DFT results

Formula	Space group	Functional	Result
Y10In3As3	P-62m	DFT (r2SCAN)	mean Bader basin volume (Y) 19.6 Å³; mean Bader basin volume (In) 40.0 Å³; mean Bader basin volume (As) 35.4 Å³
La2Ir2Si2C	C2/m	DFT (r2SCAN)	mean Bader basin volume (La) 21.4 Å³; mean Bader basin volume (Ir) 22.3 Å³; mean Bader basin volume (Si) 17.4 Å³; mean Bader basin volume (C) 11.8 Å³
AlNi2O4	No. 74	r2SCAN+U	mean Bader basin volume (Ni) 8.9 Å³; mean Bader basin volume (Al) 3.1 Å³; mean Bader basin volume (O) 11.4 Å³
Sr2Si2Se5	No. 14	r2SCAN+rVV10	mean Bader basin volume (Sr) 19.5 Å³; mean Bader basin volume (Si) 11.0 Å³; mean Bader basin volume (Se) 34.1 Å³
Mn2NaAsO6	No. 146	r2SCAN+U	mean Bader basin volume (Na) 7.2 Å³; mean Bader basin volume (Mn) 8.5 Å³; mean Bader basin volume (As) 6.0 Å³; mean Bader basin volume (O) 12.6 Å³
Al4Au2LaGe	No. 129	DFT (r2SCAN)	mean Bader basin volume (La) 22.4 Å³; mean Bader basin volume (Au) 35.6 Å³; mean Bader basin volume (Al) 8.5 Å³; mean Bader basin volume (Ge) 28.5 Å³
NaCs2Sb	No. 194	r2SCAN+rVV10	mean Bader basin volume (Cs) 43.3 Å³; mean Bader basin volume (Na) 14.4 Å³; mean Bader basin volume (Sb) 72.8 Å³
Ga3Zn4NiCa2	No. 115	DFT (r2SCAN)	mean Bader basin volume (Ca) 14.2 Å³; mean Bader basin volume (Ni) 17.5 Å³; mean Bader basin volume (Zn) 18.1 Å³; mean Bader basin volume (Ga) 21.1 Å³
Er2Pt	Pnma	DFT (r2SCAN)	mean Bader basin volume (Er) 17.9 Å³; mean Bader basin volume (Pt) 36.0 Å³
Li4MnHfO6	C2	r2SCAN+U	mean Bader basin volume (Li) 3.0 Å³; mean Bader basin volume (Mn) 6.6 Å³; mean Bader basin volume (Hf) 9.7 Å³; mean Bader basin volume (O) 13.7 Å³
SnAl2Ti5	No. 139	DFT (r2SCAN)	mean Bader basin volume (Ti) 13.8 Å³; mean Bader basin volume (Al) 19.7 Å³; mean Bader basin volume (Sn) 27.7 Å³
C13H17NO3S3	P-1	r2SCAN+rVV10	mean Bader basin volume (C) 9.3 Å³; mean Bader basin volume (H) 5.9 Å³; mean Bader basin volume (O) 16.5 Å³; mean Bader basin volume (N) 13.3 Å³; mean Bader basin volume (S) 20.4 Å³
Nb2K4S11	No. 29	r2SCAN+rVV10	mean Bader basin volume (K) 21.2 Å³; mean Bader basin volume (Nb) 11.9 Å³; mean Bader basin volume (S) 29.4 Å³
TcNaH2Cl8	No. 12	r2SCAN+rVV10	mean Bader basin volume (Na) 9.3 Å³; mean Bader basin volume (Tc) 11.7 Å³; mean Bader basin volume (H) 3.8 Å³; mean Bader basin volume (Cl) 29.7 Å³
RuLa2Ge3	No. 69	DFT (r2SCAN)	mean Bader basin volume (La) 22.6 Å³; mean Bader basin volume (Ru) 24.2 Å³; mean Bader basin volume (Ge) 23.0 Å³
In2TiZr2	No. 12	DFT (r2SCAN)	mean Bader basin volume (Zr) 19.8 Å³; mean Bader basin volume (Ti) 15.5 Å³; mean Bader basin volume (In) 26.2 Å³
AgCu3Pd12	No. 123	DFT (r2SCAN)	mean Bader basin volume (Pd) 15.3 Å³; mean Bader basin volume (Cu) 11.1 Å³; mean Bader basin volume (Ag) 14.7 Å³
ordered Ba0.5Sr0.5F2	No. 141	DFT (r2SCAN)	mean Bader basin volume (Ba) 23.7 Å³; mean Bader basin volume (Sr) 16.9 Å³; mean Bader basin volume (F) 16.2 Å³
Rb2(O2)F6	P1	DFT (r2SCAN)	mean Bader basin volume (Rb) 26.1 Å³; mean Bader basin volume (O) 10.5 Å³; mean Bader basin volume (F) 15.9 Å³
Hf2Sr2BaO7	No. 139	DFT (r2SCAN)	mean Bader basin volume (Ba) 22.1 Å³; mean Bader basin volume (Sr) 17.6 Å³; mean Bader basin volume (Hf) 9.6 Å³; mean Bader basin volume (O) 14.8 Å³
AgSc6C3	No. 11	DFT (r2SCAN)	mean Bader basin volume (Sc) 12.7 Å³; mean Bader basin volume (Ag) 34.6 Å³; mean Bader basin volume (C) 19.7 Å³
Pd4HfSc3	No. 166	DFT (r2SCAN)	mean Bader basin volume (Sc) 11.0 Å³; mean Bader basin volume (Hf) 13.9 Å³; mean Bader basin volume (Pd) 24.4 Å³
Ga2BaI6	No. 146	r2SCAN+rVV10	mean Bader basin volume (Ba) 30.2 Å³; mean Bader basin volume (Ga) 17.8 Å³; mean Bader basin volume (I) 53.1 Å³
Ga5IrSc	No. 123	DFT (r2SCAN)	mean Bader basin volume (Sc) 11.3 Å³; mean Bader basin volume (Ir) 22.3 Å³; mean Bader basin volume (Ga) 17.1 Å³